Calculated properties

| crystal | symmetry | system | theory | remark | result | measured |
|---|---|---|---|---|---|---|
| Na6InBr8 | Fm-3m | - | DFT-HSE06 | - | largest absolute integrated magnetization in any In atomic sphere 0.34 Bohr magnetons | - |
| Li3RhH4 | Cmcm | - | r2SCAN + SOC | The undoped crystal's own electrons and holes change the coefficient by 10 μV/K or more up to 10¹⁹ per cm³ at 600 K and up to 10²⁰ at 900 K, and the second set's often at heavier doping and lower temperature too. Those values, of which some even have their sign reversed, hang on the gap, and on giving electrons and holes the same relaxation time. r2SCAN usually makes a gap too narrow. HSE06 gives these bands a gap of 1.00 eV | Seebeck coefficient Sc of the undoped material at 300 K -742 μV/K; Seebeck coefficient Sc of the undoped material at 600 K -400 μV/K; Seebeck coefficient Sc of the undoped material at 900 K -316 μV/K | - |
| Ag5Sc2F12 (silver scandium fluoride) | C2/m | - | DFT-r2SCAN | - | Weiss temperature θW -8.4 K | - |
| intermetallic VCrIr6 | P-6m2 | - | DFT-r2SCAN | - | N(EF) 0.57 per eV per atom | - |
| wurtzite-stannite MgCu2SiS4 | - | - | DFT-r2SCAN | - | axial thermal expansivity (1/a)(da/dT) at 300 K 8.9 ×10⁻⁶ K⁻¹; coefficient of linear thermal expansion (CLTE) parallel to b at 300 K 12.7 ×10⁻⁶ K⁻¹; αc(300 K) 7.1 ×10⁻⁶ K⁻¹ | - |
| intermetallic IrCo2Ag | R-3m | nickel on the cobalt site (Ni_Co) (next to 9 Co and 3 Ir), dopant: Ni, 6.25% | MS-B86bl | - | density of states within about 0.4 eV of the Fermi energy 0.893 states/eV per atom; spin polarization near EF -39.93 %; cell spin magnetic moment 27.39 Bohr magnetons; maximum spin magnetic moment on a single atom 1.865 Bohr magnetons | - |
| rocksalt barium oxide | - | - | DFT-PBEsol | - | B0 78 GPa | bulk modulus 66.2 GPa (6-coordinated) |
| Na2CuCO7S | P2_1/m | - | r2SCAN+U | - | main component Vzz of the EFG tensor at Na 0.99 ×10²¹ V/m²; electric field gradient asymmetry η at the sodium nucleus 0.94; abs(CQ) for Na 2.50 MHz; maximum sodium nuclear quadrupole resonance (NQR) frequency 1.42 MHz; main component Vzz of the EFG tensor at Cu -17.1 ×10²¹ V/m²; electric field gradient asymmetry η at the copper nucleus 0.17 | - |
| intermetallic TaMnNi2 | P4/mmm | - | DFT-r2SCAN | - | magnitude of ms(Ta) with SOC 0.46 Bohr magnetons; magnitude of ms(Mn) with SOC 2.53 Bohr magnetons; net μ_spin (SOC) 1.91 μB per formula unit | - |
| intermetallic ScRu4Sn6 | I-42m | - | DFT-r2SCAN | - | optical reflectivity R at 450 nm 49 %; optical reflectivity R at 550 nm 45 %; optical reflectivity R at 633 nm 44 %; optical reflectivity R at 650 nm 43 % | - |
| La2Pd2O5 (lanthanum palladium oxide) | P4_2/m | hafnium on the lanthanum site (Hf_La), in the growth environment that most promotes this defect | r2SCAN with HSE06 band edges | further charges may be stable | defect formation energy E^f for a mid-gap Fermi level 1.89 eV | - |
| intermetallic CuAg | P4/nmm | - | EAM (force field) | - | volume per atom 14.8 Å³/atom | - |
| RbCs5As2 | P3m1 | - | MACE-MPA-0 (machine-learned potential) | - | second-order elastic constant C44 3.18 GPa; Poisson's ratio (Hill) 0.373; longitudinal wave velocity of the polycrystalline aggregate 1.843 km/s; polycrystalline shear wave velocity 0.828 km/s; elastic Debye temperature θD 76.17 K | - |
| NiCuAs6 | C2/m | - | DFT-r2SCAN | - | abs(CQ) for Cu 4.87 MHz; maximum copper nuclear quadrupole resonance (NQR) frequency 2.44 MHz | - |
| HfS2 | P63/mmc | holes | HSE06 + SOC | - | Seebeck coefficient at 600 K and a carrier concentration of 1e+18 cm⁻³ 684 μV/K; Seebeck coefficient at 600 K and a carrier concentration of 1e+19 cm⁻³ 486 μV/K; Seebeck coefficient at 600 K and a carrier concentration of 1e+20 cm⁻³ 291 μV/K; Seebeck coefficient at 600 K and a carrier concentration of 1e+21 cm⁻³ 108 μV/K | - |
| Hg4S2SeTe | P3m1 | - | PET-MAD-S 1.6 (machine-learned potential) | - | E_form -0.20 eV/atom | - |
| Cr6CN | P-1 | - | DFT-r2SCAN | - | first-neighbor distance r(Cr–N) 1.93 angstrom; first-neighbor distance r(Cr–C) 1.95 angstrom | - |
| intermetallic Zr6NbIr5 | Cmmm | - | DFT-r2SCAN | - | color coordinate L* 81; a* 1; b* value 4; C* (CIELAB color) 4 | - |
| K2B10O14(OH)4·H2O | P-1 | - | r2SCAN shifted to the HSE06 gap | - | photon energy at which the direct absorption coefficient reaches 1 μm⁻¹ 8.27 eV; theoretical absorption onset relative to the band gap 0.53 eV; photon energy at which the direct absorption coefficient reaches 10 μm⁻¹ 8.72 eV; direct absorption coefficient at 589 nm 0.00 per μm; ideal solar cell efficiency η (thickness L = 0.5 μm, direct absorption) 0.0 % | - |
| Sr3Ni2O5 (strontium nickel oxide) | Immm | - | r2SCAN+U | - | shear modulus of elasticity 76.1 GPa; Young's modulus 189 GPa; lateral contraction ratio ν 0.24; density 5.64 g/cm3; bulk modulus B 120 GPa; universal anisotropic index 0.37 | - |
| phosgenite (lead chlorocarbonate) | - | - | r2SCAN shifted to the HSE06 gap + SOC | - | photon energy at which the direct absorption coefficient reaches 1 μm⁻¹ 3.97 eV; theoretical absorption onset relative to the band gap 0.16 eV; photon energy at which the direct absorption coefficient reaches 10 μm⁻¹ 4.32 eV; direct absorption coefficient at 589 nm 0.00 per μm; ideal solar cell efficiency η (thickness L = 0.5 μm, direct absorption) 0.1 % | - |
| Sc3InAl2N6 (scandium indium aluminum nitride) | Pm | lead on the scandium site (Pb_Sc) (site 2 of 3), 1/12 substitution | DFT (LDA) | doubtful: the moment doesn't fit the electron count, so bands are partly filled on this k-mesh | cell spin magnetic moment 0.895 Bohr magnetons; maximum spin magnetic moment on a single atom 0.305 Bohr magnetons | - |
| intermetallic La2IrAu3Ga4 | P-4m2 | - | DFT-r2SCAN | - | resistivity–mean free path product along the worst axis 83.7 ×10⁻¹⁶ Ω m² | - |
| cubic NbC(100) grown on orthorhombic ZrO2(100) | - | - | r2SCAN+rVV10 | - | shortest interatomic distance across the interface 2.07 angstrom; potential step due to the interface dipole -0.88 eV | - |
| intermetallic Fe2Pd2Pt | Immm | - | r2SCAN + SOC | - | orbital moment μL of Pt for spins parallel to the a axis 0.096 Bohr magnetons | - |
| intermetallic CoPd9Au2 | P4/mmm | - | r2SCAN + SOC | - | orbital moment μL of Co for spins parallel to the a axis 0.095 Bohr magnetons | - |
| uranyl chloride (UO2Cl2) | Pnma | sulfur on the chlorine site (S_Cl) | DFT-HSE06 | - | ε(3+/+) − Ev 0.81 eV; Ec − ε(3+/+) 2.62 eV; ε(+/0) − Ev 2.22 eV; Ec − ε(+/0) 1.21 eV; ε(0/−) − Ev 2.45 eV; Ec − ε(0/−) 0.98 eV | - |
| Ba2Ag4Sn3As (barium silver tin arsenide) | P-4m2 | - | GAM | - | E_form -0.12 eV/atom | - |
| TiPt6Sn | P4/mmm | In substituting for Sn, 1 in 4 | DFT-r2SCAN | - | energy of substitution -0.57 eV | - |
| intermetallic FePt6Cu | P4/mmm | gallium on the copper site (Ga_Cu), 1/4 substitution | SOGGA | doubtful: it includes the strain energy of another functional's geometry | energy of substitution -1.30 eV | - |
| Cu2CaSr2O4Cl2 | I4/mmm | - | r2SCAN shifted to the HSE06 gap | - | refractive index in the long-wavelength limit 2.12; high-frequency dielectric constant 4.49; index of refraction at 589 nm 2.26; birefringence Δn at long wavelengths 0.403; birefringence value (Δn) at λ = 589 nm 0.568; photon energy at which the direct absorption coefficient reaches 1 μm⁻¹ 3.47 eV | - |
| intermetallic ScIr2Ga4 | R-3m | zinc on the gallium site (Zn_Ga) (10-fold site), 1/16 substitution | DFT-PBEsol | - | energy of substitution 0.51 eV | - |